Computed values

At the r2SCAN+U level, CsNiVF6 (cesium nickel vanadium fluoride) (Imma) shows a shear modulus of 33 GPa and a Young's modulus of 83 GPa.
According to PBE, TmCoIn5 intermetallic (P4/mmm) has a shear modulus of 33.1 GPa and a Young's modulus of 85 GPa.
According to r2SCAN, ZrTiGe (zirconium titanium germanide) (P4/nmm) has a shear modulus of 76 GPa and a Young's modulus of 191 GPa.
At the PBEsol level, LiMg4Sn2 (P4/mmm) shows a shear modulus of 7 GPa and a Young's modulus of 19 GPa.
According to PBE, TmNi2B2 (thulium nickel boride) (C2/c) has a shear modulus of 68.1 GPa and a Young's modulus of 180 GPa.
According to r2SCAN, KNaPtC2 (potassium sodium platinum carbide) (P6_3mc) has a shear modulus of 18 GPa and a Young's modulus of 49 GPa.
According to r2SCAN, WMoNi4Ir2 intermetallic (P4/mmm) has a shear modulus of 116 GPa and a Young's modulus of 308 GPa.
At the r2SCAN level, HfRuTe (hafnium ruthenium telluride) (F-43m) shows a shear modulus of 67 GPa and a Young's modulus of 175 GPa.
According to r2SCAN, NaBaGaH6 (sodium barium gallium hydride) (F-43m) has a shear modulus of 19.6 GPa and a Young's modulus of 49.2 GPa.
At the r2SCAN+U level, Cr3BO6 (Pnma) shows a shear modulus of 123.3 GPa and a Young's modulus of 311 GPa.
According to r2SCAN, SrBeSi (strontium beryllium silicide) (P6_3/mmc) has a shear modulus of 50 GPa and a Young's modulus of 118 GPa.
According to r2SCAN, LuNbO4 (lutetium orthoniobate) (I4_1/amd) has a shear modulus of 35 GPa and a Young's modulus of 98 GPa.
At the r2SCAN level, La2Co3Si5 (lanthanum cobalt silicide) (Ibam) (nonmagnetic calculation) shows a shear modulus of 64 GPa and a Young's modulus of 167 GPa.
At the r2SCAN level, LiCeCuP2 (lithium cerium copper phosphide) (P3m1) shows a shear modulus of 49 GPa and a Young's modulus of 123 GPa.
At the r2SCAN+rVV10 level, NaNbO2 (sodium niobium oxide) (P6_3/mmc) shows a shear modulus of 116 GPa and a Young's modulus of 282 GPa.
At the r2SCAN+rVV10 level, kesterite Cu2ZnGeTe4 shows a shear modulus of 27 GPa and a Young's modulus of 70 GPa.
According to r2SCAN, LaAu4Sb2 (lanthanum gold antimonide) (R-3m) has a shear modulus of 8 GPa and a Young's modulus of 22 GPa.
At the r2SCAN+rVV10 level, NiGeS (Pca2_1) shows a shear modulus of 88 GPa and a Young's modulus of 216 GPa.
At the PBE level, ZrNb2B6 (zirconium niobium boride) (P6/mmm) shows a shear modulus of 222 GPa and a Young's modulus of 522 GPa.
At the r2SCAN level, LiAlS2 (lithium aluminum disulfide) (I4_1/amd) shows a shear modulus of 48.1 GPa and a Young's modulus of 115 GPa.
According to PBE, Ti6GaSn intermetallic (P-6m2) has a shear modulus of 33 GPa and a Young's modulus of 91 GPa.
According to r2SCAN, LaCeNi2P2 (lanthanum cerium nickel phosphide) (P-3m1) has a shear modulus of 56 GPa and a Young's modulus of 144 GPa.
At the r2SCAN level, MnCo (Pm-3m) shows a shear modulus of 119 GPa and a Young's modulus of 300 GPa.
According to r2SCAN, cubic NiP2 (Pa-3) has a shear modulus of 121 GPa and a Young's modulus of 288 GPa.
According to r2SCAN, Rh3Hg4Tl2 intermetallic (I4/mcm) has a shear modulus of 37 GPa and a Young's modulus of 98 GPa.
At the r2SCAN level, KSnCl3 (potassium tin trichloride) (R3c) shows a shear modulus of 2.4 GPa and a Young's modulus of 6.4 GPa.
According to r2SCAN, Mg2Pd4AlSb (magnesium palladium aluminum antimonide) (P4/mmm) has a shear modulus of 37 GPa and a Young's modulus of 101 GPa.
According to r2SCAN, TiVNi (Cmcm) (no spin) has a shear modulus of 71 GPa and a Young's modulus of 189 GPa.
According to r2SCAN, NiOs2Ir2 intermetallic (I4/mmm) has a shear modulus of 199 GPa and a Young's modulus of 501 GPa.
According to r2SCAN+rVV10, NaGaO2 (sodium metagallate) (I-42d) has a shear modulus of 31 GPa and a Young's modulus of 81 GPa.
According to r2SCAN+rVV10, CsInPo2 (I4/mcm) has a shear modulus of 10 GPa and a Young's modulus of 26 GPa.
According to r2SCAN, LaNiGa intermetallic (P-62m) has a shear modulus of 31 GPa and a Young's modulus of 83 GPa.